Simulation summary

## Li3Tl(NO3)4 [R32]
r2SCAN results
electron effective mass mn* (density of states): 18 m_0
effective density of states in the conduction band at 300 K: 2e+21 cm^-3
ΔE to next CB: 0.00 eV
mh*: 7.4 m_0
density of states effective mass of holes: 12 m_0
effective valence band density of states (300 K): 1.1e+21 cm^-3

## monoclinic La5Tc2O12 [C2/m]
r2SCAN results
electron effective mass mn* (density of states): 7.3 m_0
effective density of states in the conduction band at 300 K: 4.9e+20 cm^-3
energy separation to the next conduction band of the same spin: 0.96 eV
mh*: 21 m_0
density of states effective mass of holes: 13 m_0
effective valence band density of states (300 K): 1.1e+21 cm^-3

## PdSO4 [C2/c]
r2SCAN results
electron effective mass mn* (density of states): 4.1 m_0
effective density of states in the conduction band at 300 K: 2.1e+20 cm^-3
ΔE to next CB: 0.34 eV
mh*: 5.1 m_0
density of states effective mass of holes: 5.8 m_0
effective valence band density of states (300 K): 3.5e+20 cm^-3

## triclinic C12H44N4O16P4 [P-1]
r²SCAN+rVV10 results
electron effective mass mn* (density of states): 1.0 m_0
effective density of states in the conduction band at 300 K: 2.5e+19 cm^-3
ΔE to next CB: 0.60 eV
density of states effective mass of holes: 21 m_0
effective valence band density of states (300 K): 2.3e+21 cm^-3
energy spacing of the two uppermost valence bands: 0.00 eV

## orthorhombic Rb4BrCl3 [Cmmm]
r²SCAN+rVV10 results
electron effective mass mn* (density of states): 0.41 m_0
effective density of states in the conduction band at 300 K: 6.7e+18 cm^-3
ΔE to next CB: 0.97 eV
mh*: 5.0 m_0
density of states effective mass of holes: 6.0 m_0
effective valence band density of states (300 K): 3.7e+20 cm^-3

## rhombohedral In2GaNpCl6 [R3]
r²SCAN+rVV10 results
electron effective mass mn* (density of states): 11 m_0
effective density of states in the conduction band at 300 K: 8.8e+20 cm^-3
energy separation to the next conduction band of the same spin: 0.08 eV
opposite-spin CB edge relative to the overall CB minimum: 0.30 eV
mh*: 30 m_0
density of states effective mass of holes: 9.8 m_0

## Rb3HSe [Pm-3m]
r²SCAN+rVV10 results
electron effective mass mn* (density of states): 0.35 m_0
effective density of states in the conduction band at 300 K: 5.2e+18 cm^-3
ΔE to next CB: 0.63 eV
mh*: 1.8 m_0
density of states effective mass of holes: 3.5 m_0
effective valence band density of states (300 K): 1.6e+20 cm^-3

## CsCdPuS3 [Cmcm]
r²SCAN+rVV10 results
electron effective mass mn* (density of states): 4.2 m_0
effective density of states in the conduction band at 300 K: 2.2e+20 cm^-3
energy separation to the next conduction band of the same spin: 0.10 eV
opposite-spin CB edge relative to the overall CB minimum: 1.05 eV
mh*: 4.3 m_0
density of states effective mass of holes: 3.4 m_0

## monoclinic MnP2S6 [C2/c]
r2SCAN results
electron effective mass mn* (density of states): 3.5 m_0
effective density of states in the conduction band at 300 K: 1.7e+20 cm^-3
energy separation to the next conduction band of the same spin: 0.01 eV
mh*: 2.0 m_0
density of states effective mass of holes: 2.2 m_0
effective valence band density of states (300 K): 8.5e+19 cm^-3

## monoclinic La5Ta2O12 [C2/m]
r2SCAN results
electron effective mass mn* (density of states): 10 m_0
effective density of states in the conduction band at 300 K: 8.5e+20 cm^-3
energy separation to the next conduction band of the same spin: 0.24 eV
mh*: 7.0 m_0
density of states effective mass of holes: 11 m_0
effective valence band density of states (300 K): 9e+20 cm^-3

## trigonal RbLiOsCl6 [P312]
r²SCAN+rVV10 results
electron effective mass mn* (density of states): 8.7 m_0
effective density of states in the conduction band at 300 K: 6.4e+20 cm^-3
energy separation to the next conduction band of the same spin: 0.01 eV
opposite-spin CB edge relative to the overall CB minimum: 1.90 eV
mh*: 6.9 m_0
density of states effective mass of holes: 4.9 m_0

## rhombohedral RbCd4AsP2 [R-3m]
r²SCAN+rVV10 results
electron effective mass mn* (density of states): 0.063 m_0
effective density of states in the conduction band at 300 K: 4e+17 cm^-3
ΔE to next CB: 0.67 eV
mh*: 0.50 m_0
density of states effective mass of holes: 1.0 m_0
effective valence band density of states (300 K): 2.6e+19 cm^-3

## C15H13N3 [P21]
r²SCAN+rVV10 results
electron effective mass mn* (density of states): 3.2 m_0
effective density of states in the conduction band at 300 K: 1.4e+20 cm^-3
ΔE to next CB: 0.00 eV
mh*: 13 m_0
density of states effective mass of holes: 8.3 m_0
effective valence band density of states (300 K): 6e+20 cm^-3

## cubic In7Cl9 [Pa-3]
r²SCAN+rVV10 results
electron effective mass mn* (density of states): 1.2 m_0
effective density of states in the conduction band at 300 K: 3.2e+19 cm^-3
ΔE to next CB: 0.19 eV
mh*: 1.3 m_0
density of states effective mass of holes: 1.8 m_0
effective valence band density of states (300 K): 6.3e+19 cm^-3

## orthorhombic Cs2CrTiS4 [Fddd]
r²SCAN+rVV10 results
electron effective mass mn* (density of states): 1.3 m_0
effective density of states in the conduction band at 300 K: 3.6e+19 cm^-3
energy separation to the next conduction band of the same spin: 0.07 eV
opposite-spin CB edge relative to the overall CB minimum: 0.43 eV
mh*: 6.2 m_0
density of states effective mass of holes: 8.5 m_0

## orthorhombic TlAgTe [Pnma]
r²SCAN+rVV10 results
electron effective mass mn* (density of states): 0.69 m_0
effective density of states in the conduction band at 300 K: 1.4e+19 cm^-3
ΔE to next CB: 0.00 eV
mh*: 0.62 m_0
density of states effective mass of holes: 1.2 m_0
effective valence band density of states (300 K): 3.1e+19 cm^-3

## hexagonal Rb2GeSi3O9 [P6_3/m]
r2SCAN results
electron effective mass mn* (density of states): 0.45 m_0
effective density of states in the conduction band at 300 K: 7.7e+18 cm^-3
ΔE to next CB: 1.77 eV
mh*: 2.9 m_0
density of states effective mass of holes: 5.9 m_0
effective valence band density of states (300 K): 3.6e+20 cm^-3

## monoclinic C12H6N2S4 [P2_1/c]
r²SCAN+rVV10 results
electron effective mass mn* (density of states): 8.6 m_0
effective density of states in the conduction band at 300 K: 6.3e+20 cm^-3
ΔE to next CB: 0.00 eV
mh*: 2.0 m_0
density of states effective mass of holes: 3.2 m_0
effective valence band density of states (300 K): 1.4e+20 cm^-3

## BiMnSe2Br [C2/m]
r²SCAN+rVV10 results
electron effective mass mn* (density of states): 0.49 m_0
effective density of states in the conduction band at 300 K: 8.6e+18 cm^-3
energy separation to the next conduction band of the same spin: 0.38 eV
mh*: 0.74 m_0
density of states effective mass of holes: 1.7 m_0
effective valence band density of states (300 K): 5.6e+19 cm^-3

## MnMoF6 [R-3]
r²SCAN+U results
electron effective mass mn* (density of states): 10 m_0
effective density of states in the conduction band at 300 K: 8.3e+20 cm^-3
energy separation to the next conduction band of the same spin: 3.00 eV
opposite-spin CB edge relative to the overall CB minimum: 1.13 eV
mh*: 4.9 m_0
density of states effective mass of holes: 12 m_0

## triclinic BaV8O16 [P-1]
r²SCAN+U results
electron effective mass mn* (density of states): 6.8 m_0
effective density of states in the conduction band at 300 K: 4.5e+20 cm^-3
energy separation to the next conduction band of the same spin: 0.04 eV
opposite-spin CB edge relative to the overall CB minimum: 0.87 eV
mh*: 5.2 m_0
density of states effective mass of holes: 3.7 m_0

## monoclinic Sr8V6O19 [C2]
r²SCAN+U results
electron effective mass mn* (density of states): 5.6 m_0
effective density of states in the conduction band at 300 K: 3.3e+20 cm^-3
energy separation to the next conduction band of the same spin: 0.06 eV
opposite-spin CB edge relative to the overall CB minimum: 0.13 eV
mh*: 2.4 m_0
density of states effective mass of holes: 1.9 m_0

## triclinic SrMg2(AsO4)2 [P-1]
r2SCAN results
electron effective mass mn* (density of states): 0.45 m_0
effective density of states in the conduction band at 300 K: 7.5e+18 cm^-3
ΔE to next CB: 1.70 eV
mh*: 18 m_0
density of states effective mass of holes: 15 m_0
effective valence band density of states (300 K): 1.4e+21 cm^-3

## monoclinic BaSrAg2H6 [C2/c]
r2SCAN results
electron effective mass mn* (density of states): 1.1 m_0
effective density of states in the conduction band at 300 K: 2.8e+19 cm^-3
ΔE to next CB: 0.74 eV
mh*: 0.43 m_0
density of states effective mass of holes: 0.70 m_0
effective valence band density of states (300 K): 1.5e+19 cm^-3